Simulation summary

Crystal	Space group	Functional	Average Bader charge of Cs [e]	Average Bader charge of Na [e]	Average Bader charge of U [e]	Average Bader charge of Cl [e]
Cs3Na2UCl9	P-3m1, trigonal	r2SCAN+U	0.89	0.88	2.43	-0.76